First-principles data

compound, symmetry, method, result
FeAl3, Cmcm, DFT (r2SCAN), unscreened Drude ħω_p 3.03 eV; lowest principal unscreened plasma frequency 2.04 eV; lowest plasmon energy 18.17 eV; solar absorptance of an opaque sample 54 %; daylight transmittance of a 10 nm film 31 %; bandwidth of hyperbolic dispersion 0.00 eV
La3IrIn3Sn2, P-62m, DFT (r2SCAN), unscreened Drude ħω_p 2.49 eV; lowest principal unscreened plasma frequency 2.26 eV; lowest plasmon energy 12.68 eV; solar absorptance of an opaque sample 48 %; daylight transmittance of a 10 nm film 22 %; bandwidth of hyperbolic dispersion 0.00 eV
Ti8C3N4, C2/m, DFT (r2SCAN), unscreened Drude ħω_p 3.70 eV; lowest principal unscreened plasma frequency 3.49 eV; lowest plasmon energy 12.41 eV; plasmonic quality factor −ε1/ε2 at 633 nm 0.14; solar absorptance of an opaque sample 45 %; daylight transmittance of a 10 nm film 34 %
MnAuAl2, P4/mmm, DFT (r2SCAN), unscreened Drude ħω_p 4.66 eV; lowest principal unscreened plasma frequency 4.43 eV; lowest plasmon energy 17.15 eV; plasmonic quality factor −ε1/ε2 at 633 nm 0.21; solar absorptance of an opaque sample 36 %; daylight transmittance of a 10 nm film 20 %
La8As3Te4S, R-3m, r2SCAN+rVV10, unscreened Drude ħω_p 2.97 eV; lowest principal unscreened plasma frequency 2.47 eV; lowest plasmon energy 1.55 eV; energy width of the transparent range above the plasmon 0.00 eV; solar absorptance of an opaque sample 61 %; daylight transmittance of a 10 nm film 67 %
ZrNiBN, P4/nmm, DFT (r2SCAN), unscreened Drude ħω_p 4.04 eV; lowest principal unscreened plasma frequency 3.87 eV; lowest plasmon energy 9.86 eV; plasmonic quality factor −ε1/ε2 at 633 nm 0.06; solar absorptance of an opaque sample 50 %; daylight transmittance of a 10 nm film 33 %
CaGa2, Imma, DFT (r2SCAN), unscreened Drude ħω_p 3.34 eV; lowest principal unscreened plasma frequency 2.75 eV; lowest plasmon energy 13.30 eV; solar absorptance of an opaque sample 43 %; daylight transmittance of a 10 nm film 14 %; bandwidth of hyperbolic dispersion 0.00 eV
TiPt6In, P4/mmm, DFT (r2SCAN), unscreened Drude ħω_p 3.39 eV; solar absorptance of an opaque sample 38 %; daylight transmittance of a 10 nm film 9 %; bandwidth of hyperbolic dispersion 0.00 eV; average interband dielectric loss factor ε″ over the 800–2500 nm band 37
CaGaBi2, P4/nmm, r2SCAN+rVV10, unscreened Drude ħω_p 5.35 eV; lowest principal unscreened plasma frequency 1.82 eV; lowest plasmon energy 13.26 eV; plasmonic quality factor −ε1/ε2 at 633 nm 0.02; solar absorptance of an opaque sample 37 %; daylight transmittance of a 10 nm film 14 %
Ir2ZnIn4, R-3m, DFT (r2SCAN), unscreened Drude ħω_p 4.99 eV; lowest principal unscreened plasma frequency 4.48 eV; lowest plasmon energy 13.36 eV; plasmonic quality factor −ε1/ε2 at 633 nm 0.34; solar absorptance of an opaque sample 38 %; daylight transmittance of a 10 nm film 30 %
MnIrO4, I41md, r2SCAN+U, unscreened Drude ħω_p 1.74 eV; lowest principal unscreened plasma frequency 1.44 eV; lowest plasmon energy 9.91 eV; solar absorptance of an opaque sample 65 %; daylight transmittance of a 10 nm film 54 %; bandwidth of hyperbolic dispersion 0.00 eV
PtAuIn, Pmc21, DFT (r2SCAN), unscreened Drude ħω_p 5.93 eV; lowest principal unscreened plasma frequency 4.65 eV; lowest plasmon energy 10.46 eV; plasmonic quality factor −ε1/ε2 at 633 nm 0.13; solar absorptance of an opaque sample 37 %; daylight transmittance of a 10 nm film 40 %
Ta5Ga4, P63/mcm, DFT (r2SCAN), unscreened Drude ħω_p 2.82 eV; lowest principal unscreened plasma frequency 2.63 eV; lowest plasmon energy 19.51 eV; solar absorptance of an opaque sample 44 %; daylight transmittance of a 10 nm film 23 %; bandwidth of hyperbolic dispersion 0.00 eV
Mg3Rh3Ge, R-3m, DFT (r2SCAN), unscreened Drude ħω_p 3.71 eV; lowest principal unscreened plasma frequency 3.45 eV; lowest plasmon energy 16.98 eV; solar absorptance of an opaque sample 43 %; daylight transmittance of a 10 nm film 20 %; bandwidth of hyperbolic dispersion 0.00 eV
LaNi2Zn9, I41/amd, DFT (r2SCAN), unscreened Drude ħω_p 3.12 eV; lowest principal unscreened plasma frequency 2.98 eV; lowest plasmon energy 12.54 eV; plasmonic quality factor −ε1/ε2 at 633 nm 0.18; solar absorptance of an opaque sample 35 %; daylight transmittance of a 10 nm film 18 %
CrNi5Sb, P4/mmm, DFT (r2SCAN), unscreened Drude ħω_p 3.22 eV; lowest principal unscreened plasma frequency 2.94 eV; lowest plasmon energy 13.52 eV; plasmonic quality factor −ε1/ε2 at 633 nm 0.45; solar absorptance of an opaque sample 33 %; daylight transmittance of a 10 nm film 18 %
YCu2, Imma, DFT (r2SCAN), unscreened Drude ħω_p 4.32 eV; lowest principal unscreened plasma frequency 3.78 eV; lowest plasmon energy 12.81 eV; plasmonic quality factor −ε1/ε2 at 633 nm 1.2; solar absorptance of an opaque sample 32 %; daylight transmittance of a 10 nm film 40 %
TaNbSi2Sb2, P4mm, DFT (r2SCAN), unscreened Drude ħω_p 2.41 eV; lowest principal unscreened plasma frequency 2.31 eV; lowest plasmon energy 19.17 eV; solar absorptance of an opaque sample 52 %; daylight transmittance of a 10 nm film 20 %; bandwidth of hyperbolic dispersion 0.00 eV
BaMgIrAl2, P4/mmm, DFT (r2SCAN), unscreened Drude ħω_p 2.60 eV; lowest principal unscreened plasma frequency 2.46 eV; lowest plasmon energy 11.80 eV; solar absorptance of an opaque sample 59 %; daylight transmittance of a 10 nm film 27 %; bandwidth of hyperbolic dispersion 0.00 eV
TaMoN, P4/nmm, DFT (r2SCAN), unscreened Drude ħω_p 5.53 eV; lowest principal unscreened plasma frequency 2.05 eV; solar absorptance of an opaque sample 43 %; daylight transmittance of a 10 nm film 24 %; bandwidth of hyperbolic dispersion 0.44 eV; average interband dielectric loss factor ε″ over the 800–2500 nm band 17
Ti2ZnSn, I4/mmm, DFT (r2SCAN), unscreened Drude ħω_p 4.10 eV; lowest principal unscreened plasma frequency 3.71 eV; lowest plasmon energy 15.28 eV; solar absorptance of an opaque sample 48 %; daylight transmittance of a 10 nm film 27 %; bandwidth of hyperbolic dispersion 0.00 eV
BaSrAu3, Cmcm, DFT (r2SCAN), unscreened Drude ħω_p 3.46 eV; lowest principal unscreened plasma frequency 3.02 eV; lowest plasmon energy 7.30 eV; plasmonic quality factor −ε1/ε2 at 633 nm 0.29; solar absorptance of an opaque sample 50 %; daylight transmittance of a 10 nm film 46 %
NiRh3, P4/mmm, DFT (r2SCAN), unscreened Drude ħω_p 6.38 eV; lowest principal unscreened plasma frequency 5.07 eV; lowest plasmon energy 8.81 eV; plasmonic quality factor −ε1/ε2 at 633 nm 1.0; solar absorptance of an opaque sample 19 %; daylight transmittance of a 10 nm film 11 %
Mg5PtAu6, Immm, DFT (r2SCAN), unscreened Drude ħω_p 6.33 eV; lowest principal unscreened plasma frequency 5.90 eV; plasmonic quality factor −ε1/ε2 at 633 nm 1.0; solar absorptance of an opaque sample 22 %; daylight transmittance of a 10 nm film 25 %; bandwidth of hyperbolic dispersion 0.00 eV
VFeRuSi, F-43m, DFT (r2SCAN), unscreened Drude ħω_p 2.75 eV; lowest plasmon energy 21.06 eV; solar absorptance of an opaque sample 44 %; daylight transmittance of a 10 nm film 15 %; average interband dielectric loss factor ε″ over the 800–2500 nm band 31
Ta4RhC2, Cmcm, DFT (r2SCAN), unscreened Drude ħω_p 3.52 eV; lowest principal unscreened plasma frequency 2.63 eV; lowest plasmon energy 21.98 eV; solar absorptance of an opaque sample 41 %; daylight transmittance of a 10 nm film 22 %; bandwidth of hyperbolic dispersion 0.00 eV
SrAu3Sn, I4mm, DFT (r2SCAN), unscreened Drude ħω_p 4.14 eV; lowest principal unscreened plasma frequency 3.70 eV; lowest plasmon energy 8.40 eV; plasmonic quality factor −ε1/ε2 at 633 nm 0.55; solar absorptance of an opaque sample 36 %; daylight transmittance of a 10 nm film 24 %
MgPt12B4, Im-3, DFT (r2SCAN), unscreened Drude ħω_p 2.88 eV; lowest plasmon energy 21.63 eV; plasmonic quality factor −ε1/ε2 at 633 nm 0.18; solar absorptance of an opaque sample 42 %; daylight transmittance of a 10 nm film 21 %; average interband dielectric loss factor ε″ over the 800–2500 nm band 36
MgCrZn4, F-43m, DFT (r2SCAN), unscreened Drude ħω_p 4.50 eV; lowest plasmon energy 13.21 eV; solar absorptance of an opaque sample 39 %; daylight transmittance of a 10 nm film 13 %; average interband dielectric loss factor ε″ over the 800–2500 nm band 37
La2Pt6ZnB, R-3m, DFT (r2SCAN), unscreened Drude ħω_p 3.10 eV; lowest principal unscreened plasma frequency 2.44 eV; lowest plasmon energy 12.46 eV; solar absorptance of an opaque sample 46 %; daylight transmittance of a 10 nm film 20 %; bandwidth of hyperbolic dispersion 0.00 eV
Hf3Cu2Zn9, Immm, DFT (r2SCAN), unscreened Drude ħω_p 3.79 eV; lowest principal unscreened plasma frequency 3.28 eV; lowest plasmon energy 14.30 eV; plasmonic quality factor −ε1/ε2 at 633 nm 0.28; solar absorptance of an opaque sample 40 %; daylight transmittance of a 10 nm film 32 %
ordered RhGa0.8Al0.2, P4/mmm, DFT (r2SCAN), unscreened Drude ħω_p 4.84 eV; lowest principal unscreened plasma frequency 4.53 eV; lowest plasmon energy 19.50 eV; solar absorptance of an opaque sample 48 %; daylight transmittance of a 10 nm film 29 %; bandwidth of hyperbolic dispersion 0.00 eV